formula	symmetry	method	result
BaPbHgO2Br2	Cm	HSE	cell volume (14 atoms) 358.3 Å³
Sr2VNbO6	P4/mmm	PET-OMat-S (machine-learned potential)	volume of the unit cell (Z = 1) 131.2 Å³